r²SCAN and HSE06 run on triclinic cupric phosphate (P-1, No. 2) finished: electronic dielectric constant = 3.31, ε_ionic = 4.24, refractive index n = 1.82, optical birefringence = 0.161, R (below E_g) = 0.084, electronic polarizability α_e = 14.8 Å³ per formula unit
r²SCAN+U and HSE06 run on Fe2(OH)3Cl (C2/m) (remark: has imaginary modes) finished: electronic dielectric constant = 2.99, refractive index n = 1.73, optical birefringence = 0.037, R (below E_g) = 0.071, electronic polarizability α_e = 9.79 Å³ per formula unit, highest polar LO phonon frequency = 3741 1/cm
HSE06 hybrid DFT run on orthorhombic strontium iridium oxide SrIrO4 (Pbcm, No. 57) finished: electronic dielectric constant = 8.97, refractive index n = 2.99, optical birefringence = 0.637, R (below E_g) = 0.249, electronic polarizability α_e = 13.1 Å³ per formula unit
r2SCAN meta-GGA run on ferroelectric LN finished: electronic dielectric constant = 4.90, ε_ionic = 29.5, refractive index n = 2.21, optical birefringence = 0.057, R (below E_g) = 0.143, electronic polarizability α_e = 7.14 Å³ per formula unit [measured: electronic permittivity = 4.5 (single crystal, at 1060 nm, square of refractive index at 1.06 um), refractive index = 2.2 (at 1550 nm), size of the birefringence = 0.0898 (single crystal, at 650 nm)]
r²SCAN and r²SCAN+rVV10 run on tetragonal barium trisulfide (P-421m, No. 113) finished: electronic dielectric constant = 5.61, ε_ionic = 5.53, refractive index n = 2.37, optical birefringence = 0.151, R (below E_g) = 0.165, electronic polarizability α_e = 14.2 Å³ per formula unit
HSE06 hybrid DFT run on orthorhombic calcium dibromide finished: electronic dielectric constant = 3.01, refractive index n = 1.74, optical birefringence = 0.016, R (below E_g) = 0.072, electronic polarizability α_e = 9.23 Å³ per formula unit
r2SCAN meta-GGA run on monoclinic La2Ti2O5Se2 (C2/m, No. 12) finished: electronic dielectric constant = 6.62, ε_ionic = 27.0, refractive index n = 2.57, optical birefringence = 0.209, R (below E_g) = 0.194, electronic polarizability α_e = 29.5 Å³ per formula unit
HSE06 hybrid DFT run on rhombohedral magnesium aluminum oxide MgAl10O16 (R3m, No. 160) finished: electronic dielectric constant = 2.92, refractive index n = 1.71, optical birefringence = 0.012, R (below E_g) = 0.069, electronic polarizability α_e = 23.4 Å³ per formula unit [measured: MgAl10O16 (spinel, Fd-3m): refractive index = 1.729 (at 589 nm, synthetic)]
r2SCAN meta-GGA run on orthorhombic yttrium titanium tin oxide Y2TiSnO7 (Imma, No. 74) (remark: has imaginary modes) finished: electronic dielectric constant = 4.60, refractive index n = 2.15, optical birefringence = 0.051, R (below E_g) = 0.133, electronic polarizability α_e = 17.5 Å³ per formula unit, highest polar LO phonon frequency = 722 1/cm
HSE06 hybrid DFT run on hexagonal CaAs2O6 (P63/mcm, No. 193) finished: electronic dielectric constant = 3.21, refractive index n = 1.79, optical birefringence = 0.162, R (below E_g) = 0.080, electronic polarizability α_e = 10.5 Å³ per formula unit [measured: CaAs2O6 (P-31m): refractive index = 1.629 (at 589 nm, least principal value)]
r2SCAN meta-GGA run on YAgSeS (P21) finished: electronic dielectric constant = 7.40, ε_ionic = 9.68, refractive index n = 2.72, optical birefringence = 0.130, R (below E_g) = 0.214, electronic polarizability α_e = 15.1 Å³ per formula unit
r²SCAN and r²SCAN+rVV10 run on Tl2CS3 (C2/c) finished: electronic dielectric constant = 7.16, ε_ionic = 12.3, refractive index n = 2.67, optical birefringence = 0.324, R (below E_g) = 0.208, electronic polarizability α_e = 22.8 Å³ per formula unit
r²SCANh run on stibiocolumbite (NbSbO4) finished: electronic dielectric constant = 5.27, lowest optical phonon frequency at Γ = 45 1/cm, wavenumber of the highest vibrational mode at the Brillouin zone center with TO–LO splitting = 927 1/cm
HSE06 hybrid DFT run on Ba3SrCa2W2O12 (P1) finished: electronic dielectric constant = 3.93, refractive index n = 1.98, optical birefringence = 0.007, R (below E_g) = 0.109, electronic polarizability α_e = 34.5 Å³ per formula unit
HSE06 hybrid DFT run on columbite-(Mn) (manganese(II) niobate), lattice parameters and atomic positions from r2SCAN+rVV10 (remark: on the structure from r²SCAN+rVV10) finished: electronic dielectric constant = 5.02
HSE06 hybrid DFT run on β-nickel diarsenate finished: electronic dielectric constant = 3.50, refractive index n = 1.87, optical birefringence = 0.028, R (below E_g) = 0.092, electronic polarizability α_e = 13.9 Å³ per formula unit
r2SCAN meta-GGA run on monoclinic bismuth trioxide (P21/c, No. 14) finished: electronic dielectric constant = 5.71, ε_ionic = 41.1, refractive index n = 2.39, optical birefringence = 0.139, R (below E_g) = 0.168, electronic polarizability α_e = 12.3 Å³ per formula unit [measured: Bi2O3 (α (bismite), P21/c): refractive index = 2.42 (at 589 nm)]
r²SCAN+rVV10 shifted to the HSE06 gap run on monoclinic lithium copper protactinium telluride Li2Cu2PaTe4 (C2/m, No. 12) finished: electronic dielectric constant = 12.3, direct-transition absorption coefficient α(589 nm) = 16 per μm
r²SCAN and r²SCAN+rVV10 run on orthorhombic SrLaAgTe2Se (Cmcm, No. 63) finished: electronic dielectric constant = 7.58, ε_ionic = 7.81, refractive index n = 2.75, optical birefringence = 0.057, R (below E_g) = 0.218, electronic polarizability α_e = 29.9 Å³ per formula unit
r²SCANh run on trigonal barium bismuth oxide BaBi2O6 (P-31m, No. 162) finished: electronic dielectric constant = 3.75, lowest optical phonon frequency at Γ = 87 1/cm, wavenumber of the highest vibrational mode at the Brillouin zone center with TO–LO splitting = 594 1/cm
HSE06 hybrid DFT run on rhombohedral potassium samarium iridium oxide K2Sm2IrO7 (R-3c, No. 167) finished: electronic dielectric constant = 4.54, refractive index n = 2.13, optical birefringence = 0.146, R (below E_g) = 0.131, electronic polarizability α_e = 22.4 Å³ per formula unit
r2SCAN meta-GGA run on monoclinic hafnium molybdate (C2/c, No. 15) finished: electronic dielectric constant = 4.47, ε_ionic = 8.26, refractive index n = 2.11, optical birefringence = 0.065, R (below E_g) = 0.128, electronic polarizability α_e = 18.2 Å³ per formula unit
r²SCAN+U and PBEsol+U run on hexagonal thulium orthoferrite (P63cm, No. 185) finished: electronic dielectric constant = 5.81, ε_ionic = 9.68, refractive index n = 2.41, optical birefringence = 0.007, R (below E_g) = 0.171, electronic polarizability α_e = 8.87 Å³ per formula unit
HSE06 hybrid DFT run on GdInO3 (P63cm) finished: electronic dielectric constant = 3.90, refractive index n = 1.97, optical birefringence = 0.022, R (below E_g) = 0.107, electronic polarizability α_e = 8.45 Å³ per formula unit